{"compound": "strontium promethium plutonium nitride Sr3Pm2PuN6", "space_group": "C2/m", "method": "r²SCAN", "local magnetic moment on Pu excluding 4f moments [μ_B]": 2.46}
{"compound": "MnFe2Pt8 intermetallic", "space_group": "C2/m", "method": "r²SCAN", "near-Fermi-level density of states (DOS, window half-width ≈ 0.4 eV) [states/eV per atom]": 0.697, "degree of spin polarisation around E_F [%]": -19.16, "highest spin moment of any atom [μ_B]": 4.147}